crystal	symmetry	system	functional	result
L12 Ni3Sn	-	+1.6% uniaxial strain along [001]	r2SCAN	lowest q = 0 optical phonon frequency ν_opt (minus sign if imaginary) 140.2 cm⁻¹
tetragonal Rb3Cu2F6	I4/mmm	-	r2SCAN+U	luminous transmittance T_lum for a 10 nm thin film 99 %; spectral width of the hyperbolic regime 0.69 eV; mean imaginary dielectric constant ε₂ due to interband transitions at wavelengths of 800 to 2500 nm 0.00